Calculated properties

Within r²SCAN + spin-orbit coupling, CsNaS [P4/nmm] is found to have a spin splitting ΔEVB of 0.00 meV, a valence-band spin-splitting constant of 0.00 eV Å, a conduction-band spin splitting Δc of 0.00 meV and a conduction band spin splitting parameter αc of 0.00 eV Å.
Within r²SCAN+rVV10, BaSr₂GaO [P4/mmm] is found to have an orbital-resolved DOS at EF for Ba 5d (eV⁻¹ per Ba atom) of 0.55, an orbital-resolved DOS at EF for Sr 4d (eV⁻¹ per Sr atom) of 0.22, an orbital-resolved DOS at EF for Ga 4s (eV⁻¹ per Ga atom) of 0.009, an orbital-resolved DOS at EF for Ga 4p (eV⁻¹ per Ga atom) of 0.92 and an orbital-resolved DOS at EF for O 2p (eV⁻¹ per O atom) of 0.006.
Within HSE06 hybrid DFT, a cadmium antisite on the selenium site in CdBe₂Se₃ [Fdd2] (Wyckoff site 16b, x = 0.03, y = 0.42, z = 0.62) is found to have a (+2/+1) thermodynamic transition level above the valence band edge of 1.74 eV, a (+2/+1) thermodynamic transition level below the conduction band edge of 1.60 eV, a (+1/0) thermodynamic transition level above the valence band edge of 1.99 eV, a (+1/0) thermodynamic transition level below the conduction band edge of 1.35 eV, a (0/-1) thermodynamic transition level above the valence band edge of 2.69 eV and a (0/-1) thermodynamic transition level below the conduction band edge of 0.65 eV.
Zr2MnS4 [Fd-3m] (spins alternating (001) planes) was studied in HSE06 hybrid DFT, where its magnetic moment per atom equals 0.00 μB/atom.
Within MACE-MPA-0 (machine-learned potential), TaZnTl₂ [P4/mmm] is found to have an enthalpy of formation of 0.54 eV atom⁻¹.
Within r²SCAN+rVV10 with HSE06 band edges, Pt(100) (Fm3̄m) on a RuSb₂(010) (Pnnm) substrate (remark: this method failed a lab check: a barrier's change between two metals on one substrate) is found to have an n-type Schottky barrier height of -0.0753 eV and a p-type Schottky barrier height of 0.597 eV.
The (110) facet of ordered Mg₀.₂₅Zn₀.₇₅F₂ [Cm] (outermost layer F, subsurface F and Mg, from the bulk band edges) was studied in r2SCAN meta-GGA, where its E_vac − E_VBM equals 8.17 eV.
Ge on La's site next to a vacancy of La in hexagonal La2O3 [P-3m1] was studied in PBE0 (remark: the host may rearrange around Ge_La–v_La(-4); Ge_La–v_La(-4) may not be converged; some electrons of Ge_La–v_La(-6) may be the host's own; Ge_La–v_La(-6) may not be converged; Ge_La–v_La can rearrange into a lower defect; the host may rearrange around Ge_La–v_La(-6)), where its (-4/-6) thermodynamic transition level above the valence band edge equals 5.30 eV.
Within rVV10, ordered CrBr₃.₅Cl₀.₅ [Cm] is found to have an enthalpy of formation of -0.89 eV atom⁻¹.
Within HSE06 hybrid DFT, tristrontium silicate [P6₃mc] is found to have a calculated Eg of 4.21 eV.
Within r²SCAN+rVV10, HfS3 on WSi2N4 is found to have an areal binding energy of 19.70 meV/Å^2, an interlayer distance of 3.315 Å and an interface dipole of 0.075 eV.
Within r²SCAN+D3(BJ)-ATM, Sr₄Po₃S [Pm3̄m] is found to have an enthalpy of formation of -1.88 eV atom⁻¹.
Within r2SCAN meta-GGA, Ti₃Mn₂In [P4/mmm] is found to have an orbital-resolved DOS at EF for Ti 3d (eV⁻¹ per Ti atom) of 0.51, an orbital-resolved DOS at EF for Mn 3d (eV⁻¹ per Mn atom) of 0.23, an orbital-resolved DOS at EF for In 5s (eV⁻¹ per In atom) of 0.007 and an orbital-resolved DOS at EF for In 5p (eV⁻¹ per In atom) of 0.15.
Within r²SCAN+U, Sr₂La₂CuMnO₈ [P4/mmm] is found to have a dNN(Cu–O) of 1.93 Å, a dNN(Mn–O) of 1.93 Å, a dNN(La–O) of 2.35 Å and a dNN(Sr–O) of 2.43 Å.
BaCoNiGe₂ [I4̄m2] was studied in r²SCAN + spin-orbit coupling, where its MCA constant equals 0.098 MJ/m³ and its anisotropy energy E_ani equals 0.062 meV per magnetic atom.
Within PET-MAD-S 1.6 (machine-learned potential), Hg₃SSe₂ [P3m1] (uniaxial [112̄0] strain of -2.4%) is found to have a strain energy of 1.950 meV atom⁻¹ and a uniaxial stress σ (positive in tension) of -0.878 GPa.